First-principles data

At the DFT (r2SCAN) level, HfGa (P4/mmm) shows a total magnetic moment per atom of 0.00 Bohr magnetons per atom.
At the GW (G₀W₀@PBE) level, LiClF2 (P63/mmc) shows a calculated band-gap energy of 5.65 eV.
According to DFT (r2SCAN), AgAuO₂ (Pmmm) has an average volume per atom of 15.2 Å3/atom.
At the hybrid DFT (HSE06) level, Pr on Cd's site in CdZn7Se8 (F-43m) (remark: further charges may be stable; 4f levels left out) shows an E(+/0) - E_VBM of 2.19 eV and an E_CBM - E(+/0) of 0.02 eV.
According to DFT (r2SCAN), ordered RhSb₀.₅As₀.₅ (P2₁/m) has a rhodium 4d occupation number per atom of 8.4, an occupied Rh 4d band center relative to the Fermi level of -3.13 eV, an antimony 5s occupation number per atom of 1.6, an occupied Sb 5s band center relative to the Fermi level of -10.56 eV, an antimony 5p occupation number per atom of 3.1 and an occupied Sb 5p band center relative to the Fermi level of -4.57 eV.
According to hybrid DFT (HSE06), PtPdSi₄ (P4/mmm) (external pressure of 5 GPa) has a minimum optical phonon frequency ω_min at the Γ point (imaginary modes negative) of 71.41 1/cm.
At the the study of a defect (r2SCAN, along one configuration coordinate) level, In substituting for Hf in ordered Hf₀.₇₅Ti₀.₂₅O₂ (I-42m) shows a FWHM of the defect emission band at 300 K of 0.79 eV and a defect Huang-Rhys factor S of 35.4.
According to Boltzmann equation in the hybrid HSE06, Ba₂MgIrO₆ (Fm-3m) (temperature: 300) has a mean relative phonon linewidth at 300 K (BTE, HSE06) of 2.01 % and a relative coherence contribution to the lattice thermal conductivity at 300 K (BTE, HSE06) of 3.10 %.